At the DFT-PBEsol level, tetragonal Ni2LuSi2 (I4/mmm) (uniaxial [100] strain of -1%) shows a lowest zone-center optical phonon frequency (negative if imaginary) of 141.0 cm⁻¹.
At the DFT-PBEsol level, tetragonal GaZnPdPt (P4mm) shows a bulk modulus B of 183 GPa.
At the DFT-r2SCAN level, triclinic PtY11F36 (P1) shows a maximum local magnetic moment of 0.55 μ_B, a magnetic polarization J of 0.00 T and an energy of the lowest non-ferromagnetic order relative to the ferromagnetic state of -1 meV per magnetic atom.
At the DFT-r2SCAN level, beta-BeCl2 shows a bandgap pressure coefficient α_P of -246 meV/GPa, a calculated band gap volume deformation potential of 2.25 eV, a calculated dE_g^dir/d ln V of 2.25 eV and a bulk modulus B of 9.2 GPa.
According to r2SCAN+rVV10, rhombohedral PtLa2Te (R3m) has an optical reflectivity R at 450 nm of 34 %, an optical reflectivity R at 550 nm of 26 %, an optical reflectivity R at 633 nm of 19 % and an optical reflectivity R at 650 nm of 21 %.
According to DFT-r2SCAN, rhombohedral ZrBi2CaO6 (R3) has a phonon frequency ω of the mode with the highest Raman intensity of 75 cm⁻¹, an integrated intensity of the strongest Raman line as a percentage of the total of 29, a Raman efficiency dS/dΩ of the most intense line of 1000 ×10⁻⁹ per cm per sr, a Raman scattering efficiency dS/dΩ summed over all modes of 3500 ×10⁻⁹ per cm per sr and an orientationally averaged clamped-ion permittivity of 5.07.
According to DFT-HSE06, Cs2HfO3 (Cmcm) has a calculated band-gap energy of 5.4 eV.
According to MACE-MPA-0+D3(BJ) (machine-learned potential), Zn2HfO4 (C2/m) has a lowest zone-center optical phonon frequency (negative if imaginary) of 85.32 cm⁻¹.
According to r2SCAN and r2SCAN+rVV10, monoclinic SnY2S4 (C2/m) has a total (electronic + ionic) dielectric constant of 43.
According to G0W0 from r2SCAN, orthorhombic Sn3GaBa4 (Pmm2) has a G0W0 electron lifetime at 2 eV of 4.3 fs, an electron inelastic mean free path λ at 2 eV in the G0W0 approximation of 2.0 nm, an electron inelastic mean free path λ at 5 eV in the G0W0 approximation of 0.7 nm, a hot-hole lifetime at 2 eV (G0W0) of 2.9 fs and a G0W0 hole inelastic mean free path at 2 eV of 1.0 nm.
At the PET-OMAD-S (machine-learned potential) level, neutral Au_{Nb} (next to 14 Nb) in tetragonal Au2Nb5 (I4/mmm) (35-atom supercell, Au-rich conditions) shows a formation enthalpy of 0.1 eV.
According to DFT-HSE06, orthorhombic Ni3Co3WTa (Amm2) has a heat of formation of 0.2 eV atom⁻¹.
According to DFT-HSE06, Ge on Si's site next to interstitial C in diamond cubic Si (Fd-3m) has a pairing energy (energy released on pairing) for Ge_{Si}^{0} + C_{i}^{+1} ⇌ (Ge_{Si}–C_{i})^{+1} of 0.08 eV, a pairing energy (energy released on pairing) for Ge_{Si}^{0} + C_{i}^{0} ⇌ (Ge_{Si}–C_{i})^{0} of 0.08 eV and a pairing energy (energy released on pairing) for Ge_{Si}^{0} + C_{i}^{-1} ⇌ (Ge_{Si}–C_{i})^{-1} of 0.08 eV.
At the HSE06, as a correction to r2SCAN level, a (11-20) slab of delafossite ScAgO2 (against: GaN) shows a surface ionization energy I from DFT-HSE06 of 5.52 eV and a surface HSE06 electron affinity of 1.98 eV.
According to r2SCAN+rVV10, a film of Sc5Si3(10-10) on cubic La2O3(110) has a minimum distance across the interface d_min of 2.03 Å and an interface dipole of 2.40 eV.
According to r2SCAN+rVV10, a film of NiMnSb(111) on Ti3AlC2(0001) has a work of separation of 3.42 J m-2, a minimum distance across the interface d_min of 2.50 Å and a contact potential difference Φ(NiMnSb) − Φ(Ti3AlC2) of -0.28 eV.
At the DFT-r2SCAN level, NaSrVF6 (P312) shows a lattice parameter a of 5.514 Å and a c lattice constant of 5.073 Å.
At the MACE-MPA-0 (machine-learned potential) level, A-type Pu2O3 (uniaxial [11-20] strain of +3.6%) shows an E(ε) − E(0) of 4.789 meV/atom and a stress along the uniaxial loading direction (positive for tension) of 2.937 GPa.
According to r2SCAN + SOC, tetragonal Bi5Ba8F (I-4) has a VB spin splitting of 0.00 meV, a spin splitting of the conduction band of 0.00 meV and a CB spin-splitting coefficient α of 0.05 eV Å.
According to r2SCAN+rVV10, orthorhombic VRuO5 (Pnma) has a volumetric mass density of 4.21 g/cm^3 and a cohesion energy of 5.44 eV atom⁻¹.
According to DFT-r2SCAN, trigonal Nb2C (P-3m1) (T = 300 K) has a percentage ratio of third-order to harmonic forces under classical thermal sampling of 11, a percentage contribution of four-phonon processes to the scattering of heat-carrying phonons of 9 and a percentage of κ_lat carried by phonon coherences of 0.00.
At the r2SCAN+U level, triclinic CuCo2As2O8 (P-1) shows an elastic tensor component C44 of 42.9 GPa, an elastic tensor component C55 of 35.8 GPa, an elastic tensor component C66 of 53.3 GPa, an elastic tensor component C14 of -13.6 GPa, an elastic tensor component C15 of 32.3 GPa and an elastic tensor component C16 of -2.0 GPa.
At the optB86b-vdW level, RbClO3 (R3m) shows a lattice parameter a of 6.047 Å and a c lattice constant of 8.079 Å. As measured, it has a = 6.089, c = 8.174 Å.
At the DFT-HSE06 level, cubic VLiK2Cl6 (Fm-3m) shows a calculated band-gap energy of 2.9 eV.
According to r2SCAN+rVV10, 20Li2O-80GeO2 glass (mol%) (remark: a learned potential made the glass; this method failed its lab check; its conductivities tend to be low) has an Allen-Feldman thermal conductivity at 100 K of 0.413 W/(m·K), an Allen-Feldman thermal conductivity at 150 K of 0.551 W/(m·K), an Allen-Feldman thermal conductivity at 200 K of 0.641 W/(m·K), an Allen-Feldman thermal conductivity at 250 K of 0.702 W/(m·K), an Allen-Feldman thermal conductivity at 400 K of 0.802 W/(m·K) and an Allen-Feldman thermal conductivity at 500 K of 0.835 W/(m·K).
At the DFT-r2SCAN level, Tc4Si7 (P-4c2) shows a conduction-band effective mass of 1.60 m₀.
According to vdW-DF3-opt2, the (010) surface of NiCu2Al2 (Cm) (7.1 Å film) has a calculated band-gap energy of 0.0 eV.
At the DFT-r2SCAN level, LaY3Pd2 (Pmc21) shows an optical reflectivity R at 450 nm of 41 %, an optical reflectivity R at 550 nm of 51 %, an optical reflectivity R at 633 nm of 58 % and an optical reflectivity R at 650 nm of 58 %.
At the r2SCAN+rVV10 level, rhombohedral EuCaTe2 (R-3m) shows an absorption cross section per unit volume of a small sphere in water from 400 to 700 nm of 2.7 μm²/μm³ and an absorption cross section per unit volume of a small sphere in water from 700 to 1350 nm of 2.3 μm²/μm³.
At the DFT-r2SCAN level, Mo6Ni6C (Fd-3m) shows a one-dimensional rms displacement of Mo atoms at 298 K of 0.060 Å, a one-dimensional rms displacement of Ni atoms at 298 K of 0.061 Å and a one-dimensional rms displacement of C atoms at 298 K of 0.065 Å.
According to r2SCAN+rVV10 shifted to the HSE06 gap, rhombohedral MnBi6Te10 (R-3m) has an ordinary-ray index of refraction at a wavelength of 589 nm of 6.48 and a refractive index at 589 nm for light polarized along c of 6.82.
At the DFT-r2SCAN level, corundum-type V2O3 (R-3c) shows a calculated band-gap energy of 0.0 eV. Experiment gives V2O3 (phase not stated) a band gap of 0.66 eV (70 K).